Simulation summary

With DFT (r2SCAN), we obtain for Sr2Ga2O5 (Pbca) a phonon cut-off frequency ν_max of 753 cm-1, a centroid of the phonon DOS of 319 cm-1, an equivalent Debye temperature for the first phonon frequency moment of 612 K, a largest gap in the vibrational density of states (VDOS) of 55 cm-1, an E_ZPE of 59.3 meV per atom and a mass-specific isochoric heat capacity at 298 K of 0.454 J/(g K).
Calculations on Cr2As (P4/nmm) with DFT (r2SCAN) yield a phonon cut-off frequency ν_max of 279 cm-1, a centroid of the phonon DOS of 170 cm-1, an equivalent Debye temperature for the first phonon frequency moment of 325 K, a largest gap in the vibrational density of states (VDOS) of 0 cm-1, an E_ZPE of 31.5 meV per atom and a mass-specific isochoric heat capacity at 298 K of 0.394 J/(g K).